DFT results

formula	symmetry	theory	result
Li2Nb2OsIrGa2	P-4m2	DFT (r2SCAN)	interband ε2 (0.5 eV) 12; interband ε2 (0.75 eV) 3.8; interband ε2 (1 eV) 1.5; interband ε2 (1.25 eV) 1.9; interband ε2 (1.5 eV) 6.1; interband ε2 (2 eV) 20
LaRh6GeSb3	P-6m2	DFT (r2SCAN)	interband ε2 (3 eV) 13; interband ε2 (5 eV) 9.2
La3HfAs4	Cmmm	r2SCAN+rVV10	interband ε2 (3 eV) 9.9; interband ε2 (5 eV) 9.5
Nb5Bi4	I4/m	DFT (r2SCAN)	interband ε2 (0.5 eV) 43; interband ε2 (0.75 eV) 40; interband ε2 (1 eV) 40; interband ε2 (1.25 eV) 34; interband ε2 (1.5 eV) 27; interband ε2 (2 eV) 21
HfPd8	I4/mmm	DFT (r2SCAN)	interband ε2 (0.5 eV) 57; interband ε2 (0.75 eV) 46; interband ε2 (1 eV) 42; interband ε2 (1.25 eV) 32; interband ε2 (1.5 eV) 23; interband ε2 (2 eV) 18
Sc2Rh3Pt3	Pmmm	DFT (r2SCAN)	interband ε2 (3 eV) 25; interband ε2 (5 eV) 8.7
Na2PdIn8	P4/mmm	DFT (r2SCAN)	interband ε2 (0.5 eV) 123; interband ε2 (0.75 eV) 74; interband ε2 (1 eV) 53; interband ε2 (1.25 eV) 44; interband ε2 (1.5 eV) 40; interband ε2 (2 eV) 18
Zn3GaAl	C2/m	DFT (r2SCAN)	interband ε2 (3 eV) 9.4; interband ε2 (5 eV) 2.0
ZnNiTe	R3m	r2SCAN+rVV10	interband ε2 (0.5 eV) 21; interband ε2 (0.75 eV) 22; interband ε2 (1 eV) 7.8; interband ε2 (1.25 eV) 4.3; interband ε2 (1.5 eV) 9.4; interband ε2 (2 eV) 13
Sr2Y2Ge2O	I4/mmm	DFT (r2SCAN)	interband ε2 (0.5 eV) 15; interband ε2 (0.75 eV) 11; interband ε2 (1 eV) 9.8; interband ε2 (1.25 eV) 11; interband ε2 (1.5 eV) 10; interband ε2 (2 eV) 11
La2ZrIr4Ga3	P-4m2	DFT (r2SCAN)	interband ε2 (3 eV) 17; interband ε2 (5 eV) 9.9
Cu3Au2Be2	C2/m	DFT (r2SCAN)	interband ε2 (3 eV) 8.6; interband ε2 (5 eV) 5.9
Hf6ON2	P-31m	DFT (r2SCAN)	interband ε2 (0.5 eV) 61; interband ε2 (0.75 eV) 35; interband ε2 (1 eV) 23; interband ε2 (1.25 eV) 18; interband ε2 (1.5 eV) 13; interband ε2 (2 eV) 14
YAuGa	C2/m	DFT (r2SCAN)	interband ε2 (0.5 eV) 24; interband ε2 (0.75 eV) 37; interband ε2 (1 eV) 37; interband ε2 (1.25 eV) 27; interband ε2 (1.5 eV) 24; interband ε2 (2 eV) 15
TiPd2	Immm	DFT (r2SCAN)	interband ε2 (0.5 eV) 28; interband ε2 (0.75 eV) 33; interband ε2 (1 eV) 24; interband ε2 (1.25 eV) 14; interband ε2 (1.5 eV) 12; interband ε2 (2 eV) 18
La2AgAu4Ge3	P-4m2	DFT (r2SCAN)	interband ε2 (3 eV) 12; interband ε2 (5 eV) 7.2
V6PtGe	Pm-3	DFT (r2SCAN)	interband ε2 (3 eV) 19; interband ε2 (5 eV) 9.3
TiV2W5	I4/mmm	DFT (r2SCAN)	interband ε2 (0.5 eV) 52; interband ε2 (0.75 eV) 29; interband ε2 (1 eV) 24; interband ε2 (1.25 eV) 24; interband ε2 (1.5 eV) 25; interband ε2 (2 eV) 24
Pd8Sn2Bi	Immm	DFT (r2SCAN)	interband ε2 (0.5 eV) 83; interband ε2 (0.75 eV) 59; interband ε2 (1 eV) 45; interband ε2 (1.25 eV) 31; interband ε2 (1.5 eV) 23; interband ε2 (2 eV) 18
TiCuGa	P-6m2	DFT (r2SCAN)	interband ε2 (3 eV) 10; interband ε2 (5 eV) 20
LiV4Ru5	P4/mmm	DFT (r2SCAN)	interband ε2 (3 eV) 30; interband ε2 (5 eV) 11
Ti2Ni9Pd	P4/mmm	DFT (r2SCAN)	interband ε2 (0.5 eV) 51; interband ε2 (0.75 eV) 45; interband ε2 (1 eV) 53; interband ε2 (1.25 eV) 64; interband ε2 (1.5 eV) 50; interband ε2 (2 eV) 32
SrGa4Al2	Immm	DFT (r2SCAN)	interband ε2 (3 eV) 21; interband ε2 (5 eV) 6.0
TiMnGa2	P4/mmm	DFT (r2SCAN)	interband ε2 (0.5 eV) 24; interband ε2 (0.75 eV) 38; interband ε2 (1 eV) 28; interband ε2 (1.25 eV) 21; interband ε2 (1.5 eV) 18; interband ε2 (2 eV) 17
Y4Cu3Bi8	P-4m2	r2SCAN+rVV10	interband ε2 (0.5 eV) 56; interband ε2 (0.75 eV) 30; interband ε2 (1 eV) 23; interband ε2 (1.25 eV) 18; interband ε2 (1.5 eV) 15; interband ε2 (2 eV) 17
Sc2Au2Zn15	R-3m	DFT (r2SCAN)	interband ε2 (0.5 eV) 139; interband ε2 (0.75 eV) 64; interband ε2 (1 eV) 42; interband ε2 (1.25 eV) 29; interband ε2 (1.5 eV) 20; interband ε2 (2 eV) 20
BaZnP2	I4/mmm	DFT (r2SCAN)	interband ε2 (3 eV) 4.9; interband ε2 (5 eV) 14
TaPtSe5	Cmcm	r2SCAN+rVV10	interband ε2 (3 eV) 8.5; interband ε2 (5 eV) 8.4
Ag3PdF8	R-3m	DFT (r2SCAN)	interband ε2 (0.5 eV) 1.7; interband ε2 (0.75 eV) 0.44; interband ε2 (1 eV) 2.2; interband ε2 (1.25 eV) 5.6; interband ε2 (1.5 eV) 5.5; interband ε2 (2 eV) 3.0
Zr3CoAu	C2/m	DFT (r2SCAN)	interband ε2 (0.5 eV) 81; interband ε2 (0.75 eV) 61; interband ε2 (1 eV) 46; interband ε2 (1.25 eV) 39; interband ε2 (1.5 eV) 36; interband ε2 (2 eV) 25
Ag2Zn8Al3	P2/m	DFT (r2SCAN)	interband ε2 (0.5 eV) 193; interband ε2 (0.75 eV) 127; interband ε2 (1 eV) 73; interband ε2 (1.25 eV) 42; interband ε2 (1.5 eV) 29; interband ε2 (2 eV) 25
Hf2TiCu4Si4	Immm	DFT (r2SCAN)	interband ε2 (0.5 eV) 44; interband ε2 (0.75 eV) 21; interband ε2 (1 eV) 23; interband ε2 (1.25 eV) 21; interband ε2 (1.5 eV) 19; interband ε2 (2 eV) 22